At the DFT-r2SCAN level, Na2ZnF5 (space group Immm) shows a closest Zn–F contact distance of 1.92 Å and a closest Na–F contact distance of 2.32 Å. At the DFT-r2SCAN level, HfNiGe2 (space group P4/nmm) shows a L* of 79, a CIELAB a* of 1, a yellowness (b*) of 6 and a C*ab of 6. At the DFT-r2SCAN level, Fe5GeB2 (space group I4/mcm) shows a theoretical density of 7.56 g/cm³, an energy relative to competing phases of 37 meV atom⁻¹, a cohesive energy (E_coh) of 5.10 eV per atom and a DOS at the Fermi level of 0.47 per eV per atom. At the r2SCAN with HSE06 band edges level, Fe on AlGaN2(000-1) (remark: this method failed its lab check) shows a Schottky barrier height for electrons of 1.96 eV and a Schottky barrier height for holes of 2.23 eV. According to DFT-r2SCAN, Ti2PdPt3 (space group Cmmm) has an average net Bader charge per Ti atom of 1.53 e, an average net Bader charge per Pd atom of -0.30 e and an average net Bader charge per Pt atom of -0.92 e. According to r2SCAN+D3(BJ), C4H9NO4Se (space group Pc) (P = 4.5 GPa) has an effective mass of electrons of 1.89 mₑ. According to DFT-r2SCAN, Cs3SrHg2F9 (space group P-3m1) has an E_hull of 16 meV atom⁻¹, a cohesive energy (E_coh) of 3.54 eV per atom, a theoretical density of 5.85 g/cm³ and an energy of formation including the spin-orbit interaction of -2.684 eV per atom. At the r2SCAN+rVV10 with HSE06 band edges level, the sulfur vacancy in 2H-MoS2 (space group P63/mmc) (at the chemical potential limit most favorable to the defect) (remark: The perfect crystal gains by a distortion that a defect or a carrier set off in another calculation, so it is probably unstable at 0 K, and these numbers are for the undistorted form) shows a defect formation energy E^f for a mid-gap Fermi level of 1.53 eV. According to DFT-HSE06, interstitial F in amorphous MgAl2O4 (remark: this method missed its lab check; a learned potential made the glass) has a σ of the vertical level E − EV over sites, q = 0 → -1 of 0.54 eV. According to DFT-r2SCAN, CuMgIn4S8 (space group R3m) has an average net Bader charge per Cu atom of 0.71 e, an average net Bader charge per Mg atom of 1.70 e, an average net Bader charge per In atom of 1.44 e and an average net Bader charge per S atom of -1.02 e. According to r2SCAN+rVV10, C12H16CdN2O8 (space group C2/m) has a N 2p electron count per atom (filled states) of 3.7, a nitrogen 2p band centre (filled states only, valence band top at zero) of -3.91 eV, a H 1s electron count per atom (filled states) of 0.5, a hydrogen 1s band centre (filled states only, valence band top at zero) of -5.94 eV, a Cd 4d electron count per atom (filled states) of 10 and a cadmium 4d band centre (filled states only, valence band top at zero) of -5.78 eV. At the optB86b-vdW level, NiAgCu2 (space group P4mm) shows a calculated electronic band gap of 0.00 eV. At the r2SCAN+U level, Cs2NiSF6 (space group I4/mmm) shows a formation energy of -2.19 eV per atom. According to DFT (LDA), HgAlNO (space group Pmma) has a hole eff. mass (directional harmonic avg.) of 1.149 mₑ. According to r2SCAN+D3, zinc-blende CdS (space group F-43m) has a longitudinal sound velocity of 4.20 km/s, a transverse sound velocity of 1.85 km/s and a Debye temperature (ΘD) of 210 K. In the lab, CdS (P63mc) shows a longitudinal speed of sound of 4.5 km/s (300 K) and a transverse speed of sound of 1.8 km/s (300 K). In the lab, CdS (wurtzite, P63mc) shows a Debye temperature of 215 K (calorimetric, low-temperature limit). According to DFT-r2SCAN, Ti8O2N3 (space group C2/m) has a (ρλ)_max (worst transport axis) of 23.6 ×10⁻¹⁶ Ω m².